Crystal & Symmetry & System & Theory & Result \\
\hline
Y3Sc2Al3O12 & Ia-3d & neutral Y vacancy, Y-rich & r²SCAN & unrelaxed formation energy E$_f$ 16.18 eV; total magnetic moment change ΔM 3 μ_B \\
Pr$_2$NiGa$_{12}$ & No. 125 & $\mathrm{V_{Ni}}^{×}$ center, Ni-rich & r²SCAN & unrelaxed formation energy E$_f$ 1.85 eV; change in the non-4f part of the net moment 0.0 μ_B \\
Ni$_2$Rh$_4$Sn$_2$B & No. 139 & $\mathrm{V_{B}}^{×}$ center, B-rich & r²SCAN & unrelaxed formation energy E$_f$ 1.87 eV; total magnetic moment change ΔM 2.6 μ_B \\
Ti$_2$GeSi & No. 38 & $\mathrm{V_{Ge}}^{×}$ center, Ge-rich & r²SCAN & unrelaxed formation energy E$_f$ 2.72 eV \\
D019 Fe$_3$Sn & - & $\mathrm{V_{Sn}}^{×}$ center, Sn-rich & r²SCAN & unrelaxed formation energy E$_f$ 2.41 eV; total magnetic moment change ΔM 0.6 μ_B \\
fluorite-type PtAl$_2$ & No. 225 & $\mathrm{V_{Pt}}^{×}$ center, Pt-rich & r²SCAN & unrelaxed formation energy E$_f$ 4.08 eV; total magnetic moment change ΔM 0.0 μ_B \\
Sr$_2$Si$_5$N$_8$ & No. 31 & $\mathrm{V_{N}}^{×}$ center, N-rich growth, Wyckoff site 4b at x = 0.25, y = 0.09, z = 0.7 & r²SCAN & unrelaxed formation energy E$_f$ 4.98 eV; total magnetic moment change ΔM 1 μ_B \\
6H-ZnS & - & $\mathrm{V_{S}}^{×}$ center, 2a site (0, 0, 0.13), S-rich conditions & r²SCAN & unrelaxed formation energy E$_f$ 4.60 eV; total magnetic moment change ΔM 0.0 μ_B \\
Ag$_2$GaAlO$_4$ & No. 164 & $\mathrm{V_{Al}}^{×}$ center, Al-rich & r²SCAN & unrelaxed formation energy E$_f$ 12.91 eV; total magnetic moment change ΔM 3 μ_B \\
SrNi$_2$P$_2$ & No. 139 & $\mathrm{V_{Sr}}^{×}$ center, Sr-rich & r²SCAN & unrelaxed formation energy E$_f$ 3.54 eV; total magnetic moment change ΔM 0.0 μ_B \\
Ca$_2$ZnN$_2$ & No. 139 & $\mathrm{V_{N}}^{×}$ center, N-rich & r²SCAN & unrelaxed formation energy E$_f$ 2.51 eV \\
Ti$_{10}$Ga$_6$C & No. 162 & $\mathrm{V_{C}}^{×}$ center, C-rich & r²SCAN & unrelaxed formation energy E$_f$ 2.61 eV; total magnetic moment change ΔM 0.0 μ_B \\
CuInTeS & No. 9 & $\mathrm{V_{Cu}}^{×}$ center, Cu-rich & r2SCAN+rVV10 & unrelaxed formation energy E$_f$ 0.57 eV \\
LiEr3Hg2 & Cmmm & neutral Hg vacancy, Hg-rich & r²SCAN & unrelaxed formation energy E$_f$ 2.26 eV \\
Bi$_2$Se$_2$S & No. 166 & $\mathrm{V_{Se}}^{×}$ center, Se-rich & r2SCAN+rVV10 & unrelaxed formation energy E$_f$ 2.08 eV; total magnetic moment change ΔM 0.0 μ_B \\
CaPtAs & I41md & neutral Ca vacancy, site 4a at 0 0 0.17, Ca-rich & r²SCAN & unrelaxed formation energy E$_f$ 4.22 eV; total magnetic moment change ΔM 0.0 μ_B \\
Gd$_5$Ru$_2$O$_{12}$ & No. 12 & $\mathrm{V_{O}}^{×}$ center, O-rich chemical potentials, position 4i, (x, y, z) = (0.0, 0, 0.69) & r²SCAN & unrelaxed formation energy E$_f$ 4.04 eV; total magnetic moment change ΔM 0.0 μ_B \\
Zr$_3$Cu$_4$Si$_4$ & No. 71 & $\mathrm{V_{Cu}}^{×}$ center, Cu-rich & r²SCAN & unrelaxed formation energy E$_f$ 1.02 eV; total magnetic moment change ΔM 0.0 μ_B \\
Sc$_3$MgO & No. 221 & $\mathrm{V_{O}}^{×}$ center, O-rich & r²SCAN & unrelaxed formation energy E$_f$ 7.21 eV; total magnetic moment change ΔM 0.0 μ_B \\